At the DFT-r2SCAN level, Ca₃F₈Pb (space group #221) ((001) in-plane biaxial strain of +0.8%) shows a static dielectric constant of 11. At the DFT-PBEsol level, RbTlI2 (space group R3m) shows a static dielectric constant of 10. At the HSEsol level, galena (PbS) (space group Fm-3m) shows a static dielectric constant of 218. In the lab, PbS (Fm-3m) shows a static permittivity of 172 (300 K). According to DFT-r2SCAN, wolframite-type scandium tantalate (space group #13) (ε_[100] = -1%, uniaxial) has a static dielectric constant of 22. According to DFT-PBEsol, CaFeH₆Sr (space group #216) (remark: doubtful) has a static dielectric constant of 12. According to DFT-r2SCAN, corundum-type Mg4Ta2O9 (space group P-3c1) has a static dielectric constant of 12. Experiment gives it a static permittivity of 14 (ceramic, at microwave frequency). According to DFT-PBEsol, Zn5S3Se2 (space group C2) has a static dielectric constant of 10. At the DFT-PBEsol level, Au2Al2S2TeSe (space group P1) shows a static dielectric constant of 11. According to DFT-r2SCAN, ordered Mg₀.₂₅Cd₀.₅Hg₀.₂₅S (space group #121) ((001) in-plane biaxial strain of -1%) has a static dielectric constant of 10. According to r2SCANh, ordered CuAlTe₀.₅Se₁.₅ (space group #5) has a static dielectric constant of 9. At the r2SCAN+D3(BJ)-ATM level, La₂O₅SrZn (space group #140) shows a static dielectric constant of 50. At the DFT-r2SCAN level, GaInO₇Zn₄ (space group #194) ((112̄0) in-plane biaxial strain of -2.4%) shows a static dielectric constant of 10. According to DFT-r2SCAN, LaLuNb₂S₈ (space group #82) (remark: doubtful) has a static dielectric constant of 24. According to DFT-r2SCAN, Y2(SO4)3 (space group R-3c) has a static dielectric constant of 6. According to DFT-PBEsol, N₂SiSr (space group #122) has a static dielectric constant of 15. According to DFT-r2SCAN, Ba₈In₈O₁₉ (space group #8) has a static dielectric constant of 16. According to DFT-r2SCAN, Ca₂N₅TaW (space group #36) has a static dielectric constant of 32. According to DFT-r2SCAN, CaS₄Tm₂ (space group #62) has a static dielectric constant of 15. According to DFT-r2SCAN, AcCsSe₂ (space group #166) has a static dielectric constant of 11. At the DFT-r2SCAN level, Co₂Se₄Zn (space group #227) shows a static dielectric constant of 16. At the r2SCAN+D4 level, Ag₂BrH₆IN₂ (space group #6) shows a static dielectric constant of 7. According to r2SCAN+U+rVV10 and HSE06, Mn5CrO12 (space group C2/m) has a static dielectric constant of 15. At the DFT-r2SCAN level, BrI₂La (space group #11) shows a static dielectric constant of 10. At the DFT-r2SCAN level, K2SCl4Br2 (space group I4/m) shows a static dielectric constant of 9.